Computed values

| Formula | Space group | System | Functional | Remark | Result |
|---|---|---|---|---|---|
| C17H19MnO2 | P-1, no. 2 | - | r²SCAN+rVV10 | - | field gradient Vzz (Mn) -4.69 ×10²¹ V/m²; field gradient's asymmetry (Mn) 0.14; quadrupole coupling size (Mn) 37.5 MHz; highest NQR line (Mn) 11.2 MHz |
| L10 NbIr | - | Pd(Ir) defect, substituted fraction x = 1/16 | AM05 | doubtful: it includes the strain energy of another functional's geometry | substitution energy 0.29 eV |
| Al2PAsO8 | Cmmm, no. 65 | - | r2SCAN | without LO-TO splitting | highest zone-center phonon frequency 894 cm⁻¹ |
| Y3ONS2 | C2/m, no. 12 | - | r2SCAN | - | electron mass (along b) 0.46 m_e; electron mass (at 5° from c) 2.3 m_e; electron mass (at 5° from the normal to the bc plane) 7.2 m_e |
| Ti5GaAs2 | I4/mcm, no. 140 | - | r2SCAN | - | unscreened plasma energy of free electrons 2.51 eV; least unscreened plasma energy over polarisations 1.55 eV; lowest plasmon 18.89 eV; plasmonic quality −ε1/ε2 at 633 nm 0.01; sunlight absorbed by an opaque piece 45 %; daylight through a 10 nm film 28 % |
| Co3Al2Si3O12 garnet | - | - | HSE06 | - | sizes of the largest moments within atomic spheres (Co) 2.70 μB |
| Ga5AlAs4Sb2 | Pmm2, no. 25 | - | SCAN | - | calculated smallest direct gap 0.283 eV |
| Fd-3m C(100) on I-42m Cu2ZnGeS4(001) | - | - | r²SCAN+rVV10 | - | shortest distance across 1.92 Å |
| BaLaZrN3 | P2_1/m, no. 11 | - | r2SCAN | - | bulk over shear modulus 2.13; longitudinal sound speed 5.21 km/s; transverse sound speed 2.80 km/s; mean sound speed 3.13 km/s; Debye temperature 357 K; minimum lattice thermal conductivity 0.89 W/(m K) |
| BeCdSn2As4 | I-4 | (100) surface, 5.8 Å film | PBEsol | - | surface electron affinity 4.36 eV |
| LaMg7Ag5 | Imm2, no. 44 | - | r2SCAN | - | volume 20.8 Å³ per atom |
| CuAg5Sn2 | Pm, no. 6 | - | PBEsol | - | volume 17.5 Å³ per atom |
| Na2Co(NO3)4 | P21/c | - | HSE06 | - | calculated least direct gap 5.08 eV |
| LiBa2AsO | P2_1/m, no. 11 | - | r²SCAN+rVV10 | - | mean Bader charge (Li) 0.85 e; mean Bader charge (Ba) 1.35 e; mean Bader charge (As) -2.03 e; mean Bader charge (O) -1.53 e |
| HoFe2B2 | I4/mmm, no. 139 | - | r2SCAN | - | formation energy -0.37 eV per atom |
| YCuSTe | P21/c | (010) surface, 7.4 Å film | HSE06 | - | mean distance to the nearest neighbour 2.421 Å; distance between the film's outermost nuclei 6.959 Å; shortest distance between two atoms 2.262 Å |